Computed values

ThB<sub>2</sub>O<sub>5</sub> (P3<sub>1</sub>21) was studied in r2SCAN, where its shear modulus μ equals 109 GPa and its elastic modulus equals 280 GPa.